r2SCAN+rVV10 with HSE06 band edges run on Ga2TeS2 (space group Cc) finished: n type limit below conduction band = 0.27 eV